Simulation summary

[DFT (r2SCAN)] Ca3SiN3F (C2/c): C11 = 171 GPa, C12 = 41.2 GPa, C13 = 69.8 GPa, C22 = 190 GPa, C23 = 37.3 GPa, C33 = 221 GPa
[r2SCAN+rVV10] LiTa3O8(110) [C2/c]/Sr2SnS4(010) [Ama2] interface: interfacial work of separation = 0.92 J m⁻², minimum interfacial distance = 2.36 Å, interface dipole Δ = 2.31 eV
[DFT (r2SCAN)] Cs2SnCl2I2 (I4/mmm), +0.8% biaxial strain in the (100) plane: wavenumber of the lowest-lying optical phonon at the Brillouin zone centre (negative if imaginary) = -81.29 cm-1
[r2SCAN+rVV10] amorphous (Al2O3)0.505(Lu2O3)0.297(SiO2)0.198 (remark: a learned potential made the glass; this method failed its lab check; its conductivities tend to be low): Allen-Feldman thermal conductivity at 600 K = 0.972 W/m·K
[DFT (r2SCAN)] cubic AlPd12Y4 (Im-3m): real permittivity ε′ at 633 nm = 5.9, imaginary part of the dielectric function at 633 nm = 26
[DFT-PBEsol] monoclinic PtMg2 (C2/c): wavenumber of the lowest-lying optical phonon at the Brillouin zone centre (negative if imaginary) = 69.87 cm-1, electron-phonon coupling strength λ = 0.246, mean free path of electrons at 300 K = 16.95 nm
[hybrid DFT (HSE06)] monoclinic ordered Cs0.4Li0.6Br (C2/m): calculated direct band gap = 5.70 eV, bandgap calculated with spin–orbit coupling (SOC) = 5.57 eV, calculated lowest direct energy gap with spin–orbit effects = 5.57 eV
[r2SCAN+rVV10] orthorhombic C3H10CdCl2O2S (Pna21): pressure derivative of the band gap = 34.8 meV/GPa, calculated band gap volume deformation potential = -0.49 eV, calculated derivative of the smallest direct gap with respect to ln V = -0.48 eV, bulk modulus (K) = 14.2 GPa
[DFT (r2SCAN)] γ-TaON, Ta 4f photoelectron line, reference: tantalum, in space group 229: binding energy with respect to the top of the valence band = 23.56 eV, binding energy shift ΔEB = 1.96 eV, ΔBE (initial-state contribution) = 0.57 eV, core-hole screening contribution to the binding energy shift = 1.39 eV
[r2SCAN+rVV10] Pd2AuF6 (C2/m): pressure derivative of the band gap = -35.0 meV/GPa, calculated band gap volume deformation potential = 1.04 eV, calculated derivative of the smallest direct gap with respect to ln V = 0.46 eV, slope of ln(magnetic moment) vs. ln(volume) = 0.26, bulk modulus (K) = 29.6 GPa
[r2SCAN with HSE06 band edges] ErBi contact to ZnO(0001) (remark: this method failed its lab check; 4f levels left out): n-type Schottky barrier height = -0.40 eV, p-type Schottky barrier height = 2.90 eV
[DFT (r2SCAN)] Sc3VO (P4/mmm): principal plasma energy ratio ħω_p,mid/ħω_p,max = 1, solar-weighted absorptance of a planar surface = 53 %, luminous transmittance in daylight (200 nm film) = 0.00 %, quasi-static Q_LSPR (−ε1/ε2) at 555 nm = 0.00, 555 nm reflectivity = 48 %, polarization contrast in reflectance at 555 nm = 2 points
[r2SCAN+rVV10] hexagonal VCrS4 (P-6m2), (0001) facet, S termination above V and, on the other side, S termination above Cr: average surface energy of the two slab faces = 0.18 J m⁻², cleavage energy = 23.0 meV Å⁻², directionally averaged mean tensile surface stress f = 0.0 N/m
[DFT (r2SCAN)] Y2AuAl8 (P4/mmm): real permittivity ε′ at 633 nm = 5.0, imaginary part of the dielectric function at 633 nm = 23
[HSE06+D3] monoclinic HfS2Br2 (C2/m), +1.5% biaxial strain in the (001) plane: calculated lowest direct band-gap energy E_dir = 2.616 eV, strain energy per atom = 3.103 meV/atom, half-trace of the in-plane stress tensor (compression negative) = 1.300 GPa
[r2SCAN+rVV10] NaInSe2(10-14) [R-3m]/As2Se3(010) [P21/c] interface: interfacial work of separation = 0.34 J m⁻², minimum interfacial distance = 2.98 Å, interface dipole Δ = -0.20 eV
[DFT-PBEsol] In2Ga2PAs3 (R3m), +3% biaxial strain in the (10-10) plane: strain energy per atom = 16.24 meV/atom, half-trace of the in-plane stress tensor (compression negative) = 3.409 GPa
[DFT (r2SCAN)] CsRbHfO3 (C2/c): optical dielectric constant calculated with r2SCAN = 3.03
[r2SCAN+rVV10] NaPtI4 (C2/m): size of the spin moment per platinum atom with spin-orbit interaction included = 0.40 Bohr magnetons
[r2SCAN+rVV10] triclinic Ag2CuP (P1): theoretical density = 8.12 g/cm^3, decomposition energy ΔEd (compound minus competing phases) = 58 meV/atom, atomization energy per atom = 3.52 eV per atom, total DOS at the Fermi energy = 0.24 per eV per atom
[DFT (r2SCAN)] ZnGaAl14 (Amm2) (remark: metallic, and in good metals electrons carry most of the heat): B/G = 2.53, longitudinal speed of sound = 6.37 km/s, sound velocity vT (shear mode) = 3.25 km/s, average sound speed v_avg = 3.64 km/s, θ_Debye = 430 K, κph,min = 1.1 W/m·K
[r2SCAN+U] MnBO3 (C2/c): specific heat cv at 298 K = 0.676 J g⁻¹ K⁻¹
[r2SCAN with HSE06 band edges] alpha-AlF3, interstitial tantalum (Ta_i): (4+/3+) thermodynamic transition level above the valence band edge = 3.19 eV, (4+/3+) thermodynamic transition level below the conduction band edge = 7.33 eV, (3+/2+) thermodynamic transition level above the valence band edge = 4.79 eV, (3+/2+) thermodynamic transition level below the conduction band edge = 5.72 eV
[DFT (r2SCAN)] rhombohedral Ga2SrSb2O7 (R32), (10-14) facet, O termination above Ga, O and SbO: surface energy per unit area = 0.79 J m⁻²
[r2SCAN+rVV10] ScNiBi(110) [F-43m]/SrBiO3(10-1) [P21/c] interface: interfacial work of separation = 3.13 J m⁻², minimum interfacial distance = 1.85 Å, interface dipole Δ = -0.198 eV
[hybrid DFT (HSE06)] sillimanite (Al2SiO5) (Pnma), substitutional titanium impurity at the aluminum site (TiAl), site 4c at 0.15 0.25 0.36: (1+/0) thermodynamic transition level above the valence band edge = 4.03 eV, (1+/0) thermodynamic transition level below the conduction band edge = 3.05 eV
[r2SCAN+rVV10] TlInSnCl6 (P312): calculated bandgap energy = 2.81 eV
[DFT (r2SCAN)] hexagonal InNiNb4C2 (P-6m2): 4d-projected local density of states at the Fermi level per eV per niobium atom = 0.67, 3d-projected local density of states at the Fermi level per eV per nickel atom = 0.59, 5s-projected local density of states at the Fermi level per eV per indium atom = 0.003, 5p-projected local density of states at the Fermi level per eV per indium atom = 0.075, 2p-projected local density of states at the Fermi level per eV per carbon atom = 0.079
[r2SCAN+rVV10] rhombohedral ZnNi2AgSc4 (R-3m): near-Fermi-level density of states (DOS, window half-width ≈ 0.2 eV) = 0.685 states/eV per atom
[DFT (r2SCAN)] tetragonal Pt2MnHf (P4/mmm): C_abs/V of a small sphere in water (400–700 nm) = 12 μm²/μm³, C_abs/V of a small sphere in water (700–1350 nm) = 4.1 μm²/μm³
[DFT (r2SCAN)] PbTaS2 (P63/mmc): first-neighbor distance r(Ta–S) = 2.48 Å, first-neighbor distance r(Pb–S) = 2.94 Å
[DFT (r2SCAN)] orthorhombic Al2PbO4 (Ama2), (010) facet, 2 Al termination above 3 O, from the bulk band edges: valence band maximum below the vacuum level = 7.08 eV